Q: What does PBEsol+SOC give for AlSb (No. 216) (biaxially strained by -2% in the (111) plane)?
A: The computed smallest direct gap is 1.292 eV.
Measurements on unstrained AlSb (zincblende, F-43m) find a smallest direct gap of 2.22 eV.